La6NiZn5 in Immm | r²SCAN | R(450 nm) 62 % | R(550 nm) 61 % | R(633 nm) 58 % | R(650 nm) 57 %
hexagonal IrCa₆Te₂ in P6̄2m | r2SCAN+rVV10 | R(450 nm) 28 % | R(550 nm) 42 % | R(633 nm) 36 % | R(650 nm) 36 %
Ba2IrN in I-42d | r2SCAN+rVV10 | R(450 nm) 40 % | R(550 nm) 35 % | R(633 nm) 38 % | R(650 nm) 39 %
Chevrel-phase Mo₆YSe₈ | r²SCAN | R(450 nm) 43 % | R(550 nm) 44 % | R(633 nm) 44 % | R(650 nm) 44 %